r2SCAN meta-GGA predicts that orthorhombic NiSr2Ge3 (Pmm2) has a Sr 4d partial density of states at the Fermi level per eV per Sr atom of 0.31, a Ni 3d partial density of states at the Fermi level per eV per Ni atom of 0.64, a Ge 4s partial density of states at the Fermi level per eV per Ge atom of 0.019 and a Ge 4p partial density of states at the Fermi level per eV per Ge atom of 0.31.